DFT results

With SCAN+rVV10, we obtain for V<sub>Mn</sub><sup>0</sup> in Nb<sub>2</sub>CrMn (#123) (32-atom simulation cell) an electronic density of states near the Fermi level (within about 0.4 eV) of 0.772 states/eV per atom.
With DFT-PBEsol, we obtain for Nb<sub>24</sub>Te<sub>7</sub>Br (#146) (small pair separation) an electronic density of states near the Fermi level (within about 0.4 eV) of 0.550 states/eV per atom.
Calculations on a neutral Co-on-Ge antisite in Co6BGe2 (P-62m) (27-atom cell) with HLE17 yield an electronic density of states near the Fermi level (within about 0.4 eV) of 0.808 states/eV per atom, a degree of spin polarisation around E<sub>F</sub> of -68.07 %, a total spin magnetic moment of the cell of 25.24 μ_B and a largest single-site spin moment (m<sub>max</sub>) of 1.719 μ_B.
With SCAN+rVV10, we obtain for Sn substituting for Sb in YScSb2 (R-3m) (1 in 14) an electronic density of states near the Fermi level (within about 0.4 eV) of 0.211 states/eV per atom.
With DFT-HSE06, we obtain for Ge<sub>4</sub>Si<sub>5</sub>C<sub>3</sub> (#156) (-0.8% (0001) biaxial strain) an electronic density of states near the Fermi level (within about 0.4 eV) of 0.071 states/eV per atom.
With rSCAN, we obtain for Zr<sub>5</sub>Sb<sub>4</sub> (#193) (-1% (11-20) biaxial strain) an electronic density of states near the Fermi level (within about 0.4 eV) of 0.562 states/eV per atom.
With r2SCAN+rVV10, we obtain for Co substituting for Zr in Zr2Si (I4/mcm) (1 in 16) an electronic density of states near the Fermi level (within about 0.4 eV) of 0.574 states/eV per atom, a degree of spin polarisation around E<sub>F</sub> of 3.93 %, a total spin magnetic moment of the cell of 2.355 μ_B and a largest single-site spin moment (m<sub>max</sub>) of 1.853 μ_B.
With vdW-DF, we obtain for TiRu<sub>3</sub>O<sub>8</sub> (#71) an electronic density of states near the Fermi level (within about 0.4 eV) of 0.617 states/eV per atom.
Calculations on Mo<sub>2</sub>IrCu (#69) with DFT-r2SCAN yield an electronic density of states near the Fermi level (within about 0.4 eV) of 0.935 states/eV per atom and a highest zone-center phonon frequency of the computed cell of 230.3 cm^-1.
Calculations on Mn<sub>Zn</sub><sup>0</sup> in ZrMnZn<sub>4</sub> (#216) (24-atom simulation cell) with DFT-r2SCAN yield an electronic density of states near the Fermi level (within about 0.4 eV) of 0.506 states/eV per atom, a degree of spin polarisation around E<sub>F</sub> of -59.25 %, a total spin magnetic moment of the cell of 9.285 μ_B and a largest single-site spin moment (m<sub>max</sub>) of 3.582 μ_B.
With DFT-PBEsol, we obtain for F substituting for O (next to 3 Cr and 1 Fe) in MgFeCr3AlO8 (R3m) (1 in 16) (remark: not the ground state) an electronic density of states near the Fermi level (within about 0.4 eV) of 0.271 states/eV per atom, a degree of spin polarisation around E<sub>F</sub> of -78.38 %, a total spin magnetic moment of the cell of 25 μ_B and a largest single-site spin moment (m<sub>max</sub>) of 3.134 μ_B.
Calculations on CaCo6As4 (P-6m2) with SOGGA yield an electronic density of states near the Fermi level (within about 0.4 eV) of 0.686 states/eV per atom.